DFT results

compound, space group, system, functional, remark, result
KGaGeSeS3, P1, -, DFT-r2SCAN, -, min. optical phonon freq. at Γ (imag. as negative) 54.50 1/cm
CsAuBr4, P21/c, -, r2SCAN+rVV10, -, Au–Br nearest-neighbor distance 2.44 angstrom; Cs–Br nearest-neighbor distance 3.61 angstrom
CoAs2O6, P-31m, temp. 300 K, r2SCAN+U, -, lattice thermal conductivity along the a axis within a single 100 nm grain 15 W/(m K); lattice thermal conductivity along the b axis within a single 100 nm grain 15 W/(m K); c-axis κph within one 100 nm crystallite 7.1 W/(m K)
Cs2LiCl3, Pnma, -, r2SCAN0, -, magnetic moment 0.00 μB per atom
BaAuP, P63/mmc, -, r2SCAN+SOC, "The undoped crystal's own electrons and holes change the coefficient by 10 μV/K or more up to 10²⁰ per cm³ at 300 K, up to 10²⁰ at 600 K and up to 10²⁰ at 900 K, and the second set's often at heavier doping and lower temperature too. Those values, of which some even have their sign reversed, hang on the overlap, and on giving electrons and holes the same relaxation time. r2SCAN can close a real gap", thermopower of the undoped material at 600 K assuming DOS-proportional scattering 12 μV/K; thermopower of the undoped material at 900 K assuming DOS-proportional scattering 21 μV/K
glassy hafnium silicon tantalum oxide (Hf0.85Si0.1Ta0.05O2.025), -, -, r2SCAN+rVV10, a learned potential made the glass, density (d) 8.908 g/cc; tensile modulus 152.474 GPa; average cation CN 6.217; mean bond length ⟨d⟩ 2.071 angstrom; energy of formation from the elements -3.613 eV per atom
fergusonite TmNbO4, -, -, DFT-HSE06, 4f levels left out, computed energy band gap 5.22 eV
Cr4InAlC2, P-6m2, -, DFT-r2SCAN, -, ⟨V_Bader⟩(Cr) 10.7 Å3; ⟨V_Bader⟩(In) 21.3 Å3; ⟨V_Bader⟩(Al) 16.5 Å3; ⟨V_Bader⟩(C) 10.4 Å3
P-4m2 InGaSb2(100) [zincblende (110)] on I-42d ZnSnP2(110), -, -, r2SCAN+rVV10, -, work of interfacial separation 0.988 J/m^2; shortest interfacial contact distance 2.27 angstrom; interface dipole potential -0.460 eV
strontium titanate (110) (Pm-3m) on SnSb2Te4(0001) (R-3m), -, -, r2SCAN+rVV10, -, work of interfacial separation 0.314 J/m^2; shortest interfacial contact distance 3.21 angstrom; interface dipole potential 0.0432 eV
C8H20Cl4Se2Sn, P2_1/c, at 1 GPa, DD-RSH-CAM, -, computed smallest direct gap 5.351 eV
Ce2O(CN2)2, C2/c, -, DFT-r2SCAN, -, on-site magnetic moment m_Ce 0.94 μ_B